Simulation summary

Q: What does r²SCAN+rVV10 give for monoclinic PbAg2CaCl8 (P2/m)?
A: The net moment per formula unit is 0.51 μB.

Q: What does DFT (r2SCAN) give for triclinic Tc4O11F6 (P-1)?
A: The net moment per formula unit is 0.00 μB.

Q: What does PBE+D3 give for clinopyroxene FeCaSi2O6 (remark: in its own antiferromagnetic order)?
A: The net moment per formula unit is 0.00 μB.

Q: What does DFT (PBEsol) give for trigonal ZnCo3Mn5Nb3 (P3m1) (remark: another spin order may be lower)?
A: The net moment per formula unit is 1.11 μB.